- O6ReW (Fm-3m, #225): r2SCAN cell volume (32 atoms) 428.8 Å³